Simulation summary

| Formula | Symmetry | Method | Result |
|---|---|---|---|
| loellingite iron diarsenide | - | PBEsol | wavenumber of the lowest-lying optical phonon at the Brillouin zone centre (negative if imaginary) 128.5 1/cm; Tr(κL)/3 at 300 K 37.75 W/mK; average κL at 300 K (isotopically pure) 37.97 W/mK |
| tetragonal AlGa2N4Sb | P-4m2 | PET-OMat-S (machine-learned potential) | ΔHf -0.28 eV atom⁻¹ |
| Tc2RuP4 | C2/m | r2SCAN | net magnetic moment μ 0.00 μB/atom |
| hexagonal Ca2IN | P6_3/mmc | HSE06 | computed minimum direct band gap 3.52 eV |